Simulation summary

D024 TiPd3 (P63/mmc, #194) was studied in r²SCAN, where its phonon energy below which half of the resistivity at 77 K lies equals 18 meV.
Sc2ZrGa2 (P4/mbm) was studied in GGA-PBEsol, where its calculated band gap equals 0.00 eV.
N-type conduction in Sr3P3N7 (P2/c, #13) was studied in HSE06+SOC, where its highest power factor over relaxation time (300 K) equals 13 ×10¹⁰ W/(m K² s), its highest power factor over relaxation time (600 K) equals 22 ×10¹⁰ W/(m K² s) and its highest power factor over relaxation time (900 K) equals 25 ×10¹⁰ W/(m K² s).
Within r²SCAN+rVV10, Mg2SiTe4 (Pnma, #62) is found to have an electron mass (along b) of 0.31 m_e, an electron mass (along a) of 0.37 m_e and an electron mass (along c) of 1.6 m_e.
LiPdCl4 (P-1) was studied in r²SCAN+rVV10 shifted to the HSE06 gap, where its calculated onset above band gap equals 0.04 eV, its onset of direct absorption at 10 per μm equals 2.06 eV and its efficiency of an ideal solar cell 0.5 μm thick by direct absorption equals 22.7 %.
Sr8AuN4 (R-3m, #166) was studied in r²SCAN+rVV10 (remark: metallic, and in good metals electrons carry most of the heat), where its bulk over shear modulus equals 2.05, its longitudinal sound speed equals 3.63 km/s, its transverse sound speed equals 1.97 km/s, its mean sound speed equals 2.20 km/s, its Debye temperature equals 216 K and its minimum lattice thermal conductivity equals 0.46 W/(m K).
Within r²SCAN, LiCaP (Pnma, #62) is found to have a shear modulus of 40 GPa and a Young's modulus of 95 GPa.
ScNi on AlP(110) was studied in r²SCAN with HSE06 band edges (remark: this method failed its lab check), where its electron barrier equals 0.45 eV and its hole barrier equals 1.81 eV.
La2CuS4 (P21/m, #11) was studied in r²SCAN, where its unscreened plasma energy of free electrons equals 2.93 eV, its least unscreened plasma energy over polarisations equals 0.06 eV, its lowest plasmon equals 15.58 eV, its interband onset equals 1.19 eV, its sunlight absorbed by an opaque piece equals 67 % and its daylight through a 10 nm film equals 69 %.
Within r²SCAN, In2SeI4 (I4/mmm, #139) is found to have a mean electron effective mass of 0.44 m_e.
a SrMn2Sb2(10-11) slab (P-3m1, #164) (terminated by Mn over Sb) was studied in r²SCAN+rVV10, where its calculated gap at face equals 0.38 eV.
Within r²SCAN, Mg5Zn24 (I-43m, #217) is found to have a unscreened plasma energy of free electrons of 5.46 eV, a lowest plasmon of 12.04 eV, a plasmonic quality −ε1/ε2 at 633 nm of 1.1, a sunlight absorbed by an opaque piece of 17 %, a daylight through a 10 nm film of 12 % and a mean interband ε2 from 800 to 2500 nm of 83.
Zn2SSe (Cm) (+1% uniaxial strain along [100]) was studied in r²SCAN, where its mean electron effective mass equals 0.16 m_e.
WB2S4 (P-3m1, #164) was studied in r²SCAN+rVV10, where its formation energy equals -0.66 eV/atom.
Rh2Si on Si(110), with interfacial Ba was studied in r²SCAN with HSE06 band edges (remark: this method failed its lab check), where its electron barrier equals 0.59 eV and its hole barrier equals 0.53 eV.
Within r²SCAN+rVV10 shifted to the HSE06 gap, C26H24CoN10O4S4 (P-1, #2) is found to have a calculated onset above band gap of 0.05 eV, an onset of direct absorption at 10 per μm of 4.10 eV, a direct absorption at 589 nm of 0.00 per μm and an efficiency of an ideal solar cell 0.5 μm thick by direct absorption of 13.8 %.
CaAs2O6 (P63/mcm) was studied in r²SCAN, where its calculated least direct gap equals 4.69 eV.
Within WC, RbHS (P21/m, #11) is found to have a calculated band gap of 3.10 eV.
Within r²SCAN, La2RuAl (Cm, #8) is found to have a net magnetic moment of 0.13 μB/atom.
Within HSEsol, Ag2ClBr (Fmm2) is found to have a calculated band gap of 2.58 eV.
Sc3RhN (Cmcm, #63) was studied in r²SCAN, where its colour CIELAB (L*) equals 68, its colour CIELAB (a*) equals 9, its colour CIELAB (b*) equals -2 and its colour CIELAB (C*) equals 9.
Zr12Co6Sb (Im-3, #204) was studied in r²SCAN, where its mean field temperature equals 14 K, its Curie Weiss temperature equals 14 K and its magnon bandwidth equals 81 meV.
TiCr3Al2C2 (P3m1, #156) was studied in r²SCAN+SOC, where its orbital moments (spins along [0.50 1 0.12], Ti) equals -0.004 μB.
Within PBEsol0, ordered Mg0.5Zn0.5Se0.75Te0.25 (P3m1, #156) (on the lattice of Cd2Zn2Se3Te) is found to have a calculated smallest direct gap of 2.147 eV.
KUS2 (R-3m) was studied in r²SCAN+rVV10, where its states at the Fermi level equals 0.11 per eV per atom.
ZnFeRhO4 (Imma, #74) was studied in HSE, where its largest atomic moment equals 4.05 μB, its magnetisation equals 0.00 T and its lead of parallel spins over the best other order equals -4 meV per magnetic atom.
Within HSE, SnV3O9 (Cc) is found to have a calculated least direct gap of 1.89 eV and a calculated band gap with spin-orbit coupling of 1.79 eV.
Zr4MnIr3 (I4/mmm, #139) was studied in r²SCAN, where its mean Bader charge (Zr) equals 1.57 e, its mean Bader charge (Mn) equals -0.19 e and its mean Bader charge (Ir) equals -2.03 e.
Within HSE, SmMoO4F (P21/c) (remark: 4f levels left out) is found to have a calculated band gap of 5.49 eV.
Within r²SCAN, Ba4PdAu3 (Pmm2, #25) is found to have a mean Bader charge (Ba) of 1.20 e, a mean Bader charge (Pd) of -1.19 e and a mean Bader charge (Au) of -1.20 e.
Within r²SCAN+rVV10, Ba6Te3SeS2 (C2/m, #12) is found to have a gap slope with pressure of -54.0 meV/GPa, a calculated gap slope with log volume of 2.03 eV, a calculated least direct gap slope with log volume of 2.06 eV and a hydrostatic bulk modulus of 37.6 GPa.
The titanium–hydrogen complex (Ti_In–H_i) in bixbyite In2O3 was studied in HSE (remark: shallow levels aren't counted), where its only stable charge equals 2 e.